First-principles data

Sc₂PtAl₃ in P6₃/mmc
functional: r2SCAN
unscreened free-electron (Drude) plasma energy: 2.78 eV
lowest bare plasma energy over all polarisations: 2.23 eV
energy of the lowest-lying plasmon: 16.64 eV
fraction of incident sunlight absorbed by an opaque specimen: 45 %
visible light transmittance of a 10 nm film: 25 %
hyperbolic window width: 0.00 eV

Ta₅Ga₂Sb in Fmmm
functional: r2SCAN
unscreened free-electron (Drude) plasma energy: 2.99 eV
lowest bare plasma energy over all polarisations: 2.51 eV
energy of the lowest-lying plasmon: 20.14 eV
fraction of incident sunlight absorbed by an opaque specimen: 45 %
visible light transmittance of a 10 nm film: 21 %
hyperbolic window width: 0.00 eV

PdPtZn in Cmmm
functional: r2SCAN
unscreened free-electron (Drude) plasma energy: 6.73 eV
LSPR quality factor −ε′/ε″ (λ = 633 nm): 0.44
fraction of incident sunlight absorbed by an opaque specimen: 33 %
visible light transmittance of a 10 nm film: 28 %
hyperbolic window width: 0.00 eV
average interband contribution to Im(ε) in the 800–2500 nm range: 22

Mg16InAl12 in I-43m
functional: r2SCAN
unscreened free-electron (Drude) plasma energy: 4.39 eV
energy of the lowest-lying plasmon: 12.86 eV
LSPR quality factor −ε′/ε″ (λ = 633 nm): 1.6
fraction of incident sunlight absorbed by an opaque specimen: 16 %
visible light transmittance of a 10 nm film: 12 %
average interband contribution to Im(ε) in the 800–2500 nm range: 98

Mn2Co2IrPtGa2 in P-4m2
functional: r2SCAN
unscreened free-electron (Drude) plasma energy: 4.31 eV
lowest bare plasma energy over all polarisations: 4.14 eV
energy of the lowest-lying plasmon: 15.23 eV
fraction of incident sunlight absorbed by an opaque specimen: 50 %
visible light transmittance of a 10 nm film: 24 %
hyperbolic window width: 0.00 eV

ScNiZn₂ in F-43m
functional: r2SCAN
unscreened free-electron (Drude) plasma energy: 5.16 eV
energy of the lowest-lying plasmon: 13.88 eV
LSPR quality factor −ε′/ε″ (λ = 633 nm): 0.67
fraction of incident sunlight absorbed by an opaque specimen: 38 %
visible light transmittance of a 10 nm film: 41 %
average interband contribution to Im(ε) in the 800–2500 nm range: 34

Sc₂Ni₂Ge in C2/c
functional: r2SCAN
unscreened free-electron (Drude) plasma energy: 2.76 eV
lowest bare plasma energy over all polarisations: 2.30 eV
energy of the lowest-lying plasmon: 14.93 eV
LSPR quality factor −ε′/ε″ (λ = 633 nm): 0.06
fraction of incident sunlight absorbed by an opaque specimen: 43 %
visible light transmittance of a 10 nm film: 28 %

Sr₂PdSi₂ in C2/m
functional: r2SCAN
unscreened free-electron (Drude) plasma energy: 2.68 eV
lowest bare plasma energy over all polarisations: 1.06 eV
energy of the lowest-lying plasmon: 12.56 eV
fraction of incident sunlight absorbed by an opaque specimen: 51 %
visible light transmittance of a 10 nm film: 39 %
hyperbolic window width: 0.38 eV

Hf₄CuInN₂ in P-6m2
functional: r2SCAN
unscreened free-electron (Drude) plasma energy: 3.45 eV
lowest bare plasma energy over all polarisations: 2.17 eV
energy of the lowest-lying plasmon: 15.06 eV
LSPR quality factor −ε′/ε″ (λ = 633 nm): 0.12
fraction of incident sunlight absorbed by an opaque specimen: 44 %
visible light transmittance of a 10 nm film: 29 %

BaMg₂PtAl in P4/mmm
functional: r2SCAN
unscreened free-electron (Drude) plasma energy: 2.36 eV
energy of the lowest-lying plasmon: 10.43 eV
fraction of incident sunlight absorbed by an opaque specimen: 53 %
visible light transmittance of a 10 nm film: 24 %
hyperbolic window width: 0.00 eV
average interband contribution to Im(ε) in the 800–2500 nm range: 14

V₆GeAs in Pm-3
functional: r2SCAN
unscreened free-electron (Drude) plasma energy: 3.21 eV
energy of the lowest-lying plasmon: 21.18 eV
fraction of incident sunlight absorbed by an opaque specimen: 38 %
visible light transmittance of a 10 nm film: 14 %
average interband contribution to Im(ε) in the 800–2500 nm range: 45

Sc4PtGeO in Cmcm
functional: r2SCAN
unscreened free-electron (Drude) plasma energy: 1.28 eV
lowest bare plasma energy over all polarisations: 0.73 eV
energy of the lowest-lying plasmon: 9.46 eV
fraction of incident sunlight absorbed by an opaque specimen: 51 %
visible light transmittance of a 10 nm film: 28 %
hyperbolic window width: 0.00 eV

PrNi₅ in P6/mmm
functional: r2SCAN
unscreened free-electron (Drude) plasma energy: 4.19 eV
lowest bare plasma energy over all polarisations: 3.92 eV
energy of the lowest-lying plasmon: 11.91 eV
LSPR quality factor −ε′/ε″ (λ = 633 nm): 0.30
fraction of incident sunlight absorbed by an opaque specimen: 35 %
visible light transmittance of a 10 nm film: 20 %

Zr₃Cu₂Si₄ in C2/m
functional: r2SCAN
unscreened free-electron (Drude) plasma energy: 2.73 eV
lowest bare plasma energy over all polarisations: 2.50 eV
energy of the lowest-lying plasmon: 17.75 eV
fraction of incident sunlight absorbed by an opaque specimen: 45 %
visible light transmittance of a 10 nm film: 22 %
hyperbolic window width: 0.00 eV

Sc₆Mo₇ in R-3m
functional: r2SCAN
unscreened free-electron (Drude) plasma energy: 4.10 eV
lowest bare plasma energy over all polarisations: 2.55 eV
energy of the lowest-lying plasmon: 10.77 eV
LSPR quality factor −ε′/ε″ (λ = 633 nm): 0.27
fraction of incident sunlight absorbed by an opaque specimen: 33 %
visible light transmittance of a 10 nm film: 20 %

CrMnFeAl in R3m
functional: r2SCAN
unscreened free-electron (Drude) plasma energy: 2.09 eV
lowest bare plasma energy over all polarisations: 0.89 eV
energy of the lowest-lying plasmon: 17.01 eV
fraction of incident sunlight absorbed by an opaque specimen: 43 %
visible light transmittance of a 10 nm film: 18 %
hyperbolic window width: 0.00 eV

Pd₂Pt₈Cu in C2/m
functional: r2SCAN
unscreened free-electron (Drude) plasma energy: 4.76 eV
lowest bare plasma energy over all polarisations: 3.57 eV
LSPR quality factor −ε′/ε″ (λ = 633 nm): 0.97
fraction of incident sunlight absorbed by an opaque specimen: 22 %
visible light transmittance of a 10 nm film: 18 %
hyperbolic window width: 0.00 eV

Sc₄AsTe₂S in P2/m
functional: r2SCAN
unscreened free-electron (Drude) plasma energy: 3.16 eV
lowest bare plasma energy over all polarisations: 2.04 eV
energy of the lowest-lying plasmon: 17.49 eV
fraction of incident sunlight absorbed by an opaque specimen: 57 %
visible light transmittance of a 10 nm film: 48 %
hyperbolic window width: 0.51 eV

HfZrAgAu in P4mm
functional: r2SCAN
unscreened free-electron (Drude) plasma energy: 4.25 eV
lowest bare plasma energy over all polarisations: 3.87 eV
energy of the lowest-lying plasmon: 12.99 eV
fraction of incident sunlight absorbed by an opaque specimen: 46 %
visible light transmittance of a 10 nm film: 17 %
hyperbolic window width: 0.00 eV

HoNiSn in Pnma
functional: r2SCAN
unscreened free-electron (Drude) plasma energy: 3.58 eV
lowest bare plasma energy over all polarisations: 3.20 eV
energy of the lowest-lying plasmon: 14.82 eV
fraction of incident sunlight absorbed by an opaque specimen: 50 %
visible light transmittance of a 10 nm film: 33 %
hyperbolic window width: 0.00 eV

La₆Zn₅ in Immm
functional: r2SCAN
unscreened free-electron (Drude) plasma energy: 2.92 eV
lowest bare plasma energy over all polarisations: 2.72 eV
energy of the lowest-lying plasmon: 11.68 eV
LSPR quality factor −ε′/ε″ (λ = 633 nm): 0.33
fraction of incident sunlight absorbed by an opaque specimen: 38 %
visible light transmittance of a 10 nm film: 24 %

BaPt₄B₄ in I4/m
functional: r2SCAN
unscreened free-electron (Drude) plasma energy: 3.53 eV
lowest bare plasma energy over all polarisations: 2.78 eV
energy of the lowest-lying plasmon: 16.79 eV
fraction of incident sunlight absorbed by an opaque specimen: 45 %
visible light transmittance of a 10 nm film: 26 %
hyperbolic window width: 0.00 eV

Ti6C2ON3 in C2/m
functional: r2SCAN
unscreened free-electron (Drude) plasma energy: 4.36 eV
lowest bare plasma energy over all polarisations: 3.14 eV
energy of the lowest-lying plasmon: 12.29 eV
LSPR quality factor −ε′/ε″ (λ = 633 nm): 1.1
fraction of incident sunlight absorbed by an opaque specimen: 39 %
visible light transmittance of a 10 nm film: 59 %

Sr₂In₂Bi₂P in C2/m
functional: r2SCAN+rVV10
unscreened free-electron (Drude) plasma energy: 4.39 eV
lowest bare plasma energy over all polarisations: 1.09 eV
energy of the lowest-lying plasmon: 11.80 eV
fraction of incident sunlight absorbed by an opaque specimen: 43 %
hyperbolic window width: 0.80 eV